Calculated properties

LaPd$_2$GeSb (space group P4/nmm) by MACE-MPA-0 (machine-learned potential) => cell volume V (Z = 2) 214.2 Å³, volume per atom 21.42 Å³
strontium titanium oxide Sr$_2$Ti$_2$O$_5$ (space group Pbam) by r2SCAN+U => conventional cell volume 238.1 Å³, number of atoms in the cell 18
thallium copper oxide TlCuO$_2$ (space group P6$_3$/mmc) by SevenNet-l3i5 (machine-learned potential) => cell volume 127.4 Å³, number of atoms in the cell 8
Sc$_2$CN (space group P4/mmm) by optB88-vdW => unit cell volume 48.30 Å³, number of atoms in the cell 4
Li$_2$SiO$_3$ (space group Cmc2$_1$) by HSE => unit cell volume 235.2 Å³, number of atoms in the cell 24, volume per atom 9.800 Å³
FrLiCuPo$_2$ (space group I$\bar{4}$m2) by r2SCAN+D3(BJ)-ATM+SOC => volume of the conventional unit cell 323.0 Å³, number of formula units Z 2, volume per atom 32.30 Å³
GeKS₃Y (space group Pnma) by r2SCAN+rVV10 => cell volume V (Z = 4) 604.8 Å³
ordered Mg$_{0.5}$Cd$_{0.5}$Te$_2$ (space group R$\bar{3}$) by r2SCAN+rVV10 => unit cell volume (hexagonal axes, 72 atoms) 2166 Å³, volume per atom 30.09 Å³
intermetallic WRu$_3$Al$_2$ (space group P4/mmm) by r²SCAN => conventional cell volume 82.89 Å³, number of atoms in the cell 6
intermetallic LiZrCu$_4$ (space group F$\bar{4}$3m) by GGA-PBEsol => conventional cell volume (24 atoms) 325.1 Å³
bismuth indium oxide Bi$_2$In$_2$O$_7$ (space group Fd$\bar{3}$m) by r²SCAN => unit cell volume 1210 Å³, number of atoms in the cell 88
intermetallic ZrNb$_3$ (space group Fm$\bar{3}$m) by r²SCAN => unit-cell volume 304.6 Å³, number of formula units Z 4, volume per atom 19.04 Å³
intermetallic Rh$_2$NiAl$_3$ (space group P4/mmm) by GGA-PBEsol => conventional cell volume 76.17 Å³, number of formula units Z 1
cobalt titanium sulfide Co$_3$TiS$_5$ (space group Cm) by r2SCAN+rVV10 => volume of the unit cell 320.4 Å³, number of atoms in the cell 18
Cd$_2$SnSiO$_6$ (space group R3) by r2SCAN+D3(BJ) => unit cell volume (hexagonal axes) 345.0 Å³, number of formula units Z 3
barium lanthanum yttrium oxide Ba$_3$La$_2$Y$_2$O$_9$ (space group R3) by r²SCAN => unit cell volume (hexagonal axes) 884.4 Å³, number of formula units Z 3
cesium barium vanadium oxide Cs$_2$BaV$_4$O$_{12}$ (space group P4/mmm) by r²SCAN => conventional cell volume (19 atoms) 375.0 Å³
sodium tin arsenide NaSnAs (space group P6$_3$mc) by r2SCAN+rVV10 => unit cell volume (6 atoms) 161.0 Å³
C$_7$H$_{11}$MnN$_5$O$_7$ (space group P$\bar{1}$) by r2SCAN+rVV10 => unit cell volume 581.6 Å³, number of atoms in the cell 62, volume per atom 9.380 Å³
BaNiBiO6 (space group P312) by MACE-MPA-0 (machine-learned potential) => cell volume (Z = 1) 140.2 Å³
intermetallic Th$_3$Pt$_3$Bi$_4$ (space group I$\bar{4}$3d) by r2SCAN+rVV10 => unit cell volume (40 atoms) 1016 Å³
Ta$_2$AsP (space group Imm2) by GGA-PBE => volume of the conventional unit cell 134.0 Å³, number of formula units Z 2
MgZn$_2$In$_4$Al$_3$SnSbN$_{12}$ (space group P1) by r2SCAN+rVV10 => volume of the unit cell 313.9 Å³, number of atoms in the cell 24
PbCdSn$_2$TeSe$_3$ (space group Pmm2) by GGA-PBEsol => unit cell volume (Z = 1) 216.3 Å³, volume per atom 27.03 Å³
LaHO2 (space group P21/m) by HSE => cell volume V 107.0 Å³, number of formula units Z 2
Mn3Rh4As (space group R-3m) by r2SCAN+rVV10 => volume of the unit cell (hexagonal axes, Z = 3) 331.7 Å³
Na$_2$LaIO$_6$ (space group R$\bar{3}$) by HSE => unit cell volume (hexagonal axes, Z = 3) 413.7 Å³, volume per atom 13.79 Å³
SrGeF6 (space group R-3) by GGA-PBEsol => unit cell volume (hexagonal axes, Z = 3) 384.4 Å³, volume per atom 16.02 Å³
intermetallic LaNiZn (space group P$\bar{6}$2m) by PET-OMat-S (machine-learned potential) => cell volume 179.9 Å³, number of formula units Z 3, volume per atom 19.99 Å³
lithium barium magnesium silicide Li$_2$BaMg$_2$Si$_2$ (space group R$\bar{3}$m) by DFT-LDA => cell volume (hexagonal axes, 21 atoms) 446.7 Å³
beryllium silver vanadium oxide BeAgVO$_4$ (space group I$\bar{4}$) by GGA-PBEsol => unit cell volume 177.9 Å³, number of formula units Z 2, volume per atom 12.71 Å³
ordered Ta$_{0.5}$Nb$_{0.5}$Mo (space group Pmmm) by LAK => conventional cell volume (4 atoms) 69.90 Å³